Computed values

| formula | symmetry | system | functional | remark | result |
|---|---|---|---|---|---|
| MgSc2MoO6 | P1 | - | r2SCAN+U and HSE06 | signs depend on the cell's orientation | piezoelectric constant e11 0.10 C/m²; piezoelectric constant e12 0.29 C/m²; piezoelectric constant e13 0.03 C/m²; piezoelectric constant e14 0.22 C/m²; piezoelectric constant e15 0.02 C/m²; piezoelectric constant e16 0.02 C/m² |
| calcium magnesium sulfide (Ca2MgS3) | P-3m1 | - | GGA-PBEsol | - | second-order elastic constant C13 41.25 GPa; second-order elastic constant C33 118.7 GPa; second-order elastic constant C44 47.86 GPa; VRH Poisson's ratio 0.237; longitudinal acoustic velocity (polycrystalline average) 6.769 km s⁻¹; speed of sound (shear waves, polycrystal) 3.974 km s⁻¹ |
| Cl1 Ge1 La1 O3 | C2/m | - | r²SCAN | - | number of electrons in occupied 5d states per La atom 1.1; occupied La 5d band center relative to the valence band maximum -2.11 eV; number of electrons in occupied 4f states per La atom 0.2; occupied La 4f band center relative to the valence band maximum -1.20 eV; number of electrons in occupied 4s states per Ge atom 0.6; occupied Ge 4s band center relative to the valence band maximum -6.77 eV |
| rutile GeO2 | - | vacancy on the germanium sublattice | HSE | - | (+1/0) level relative to the valence band maximum 0.72 eV; (+1/0) level's depth below the conduction band minimum 3.01 eV; (0/-3) level relative to the valence band maximum 1.91 eV; (0/-3) level's depth below the conduction band minimum 1.82 eV; (-3/-4) level relative to the valence band maximum 2.18 eV; (-3/-4) level's depth below the conduction band minimum 1.55 eV |
| SrInGaSnO6 | R3 | on the lattice of SrAlInSnO6 | r2SCAN+D3(BJ)-ATM | - | softest optical mode frequency at q = 0 (negative if unstable) 134.0 cm^-1; mean clamped-ion dielectric constant 4.007; direction-averaged n(0) 2.002; optical birefringence (extraordinary minus ordinary) -0.027 |
| TiW | Cmmm | - | r²SCAN | - | density 11.98 g/cm^3; mean nearest-neighbour distance 2.741 Å |
| silver copper vanadium oxide (AgCuVO4) | Pnma | temperature: 300 | Boltzmann equation in PET-MAD, on a structure that the potential relaxed and DFT didn't | - | Tr(κ_L)/3 at 300 K (BTE, ML interatomic potential) 1.48 W/(m K); κ_L along the highest-κ_L direction (BTE, MLIP, 300 K) 1.76 W/(m K); MLIP-BTE phonon thermal conductivity at 300 K, minimised over all directions 1.32 W/(m K); κ_L,max/κ_L,min at 300 K (MLIP, BTE) 1.33; isotopically pure mean κ_L at 300 K (MLIP, BTE) 1.48 W/(m K); average phonon linewidth-to-frequency ratio at 300 K from the Boltzmann transport equation with a machine-learned interatomic potential 5.12 % |
| Ge1 Mg2 P2 Rh5 | P4/mbm | - | r²SCAN | - | ε″ (interband, 0.5 eV) 49; ε″ (interband, 0.75 eV) 41; ε″ (interband, 1 eV) 34; ε″ (interband, 1.25 eV) 21; ε″ (interband, 1.5 eV) 20; ε″ (interband, 2 eV) 14 |